Calculated properties

Sn3PdRu5Mg3 in #44
functional: DFT-r2SCAN
total spin moment per formula unit: 0.00 μB

Sr3LaN6 in R3c
functional: DFT-r2SCAN
remark: the magnetic order is undecided
total spin moment per formula unit: 3.0 μB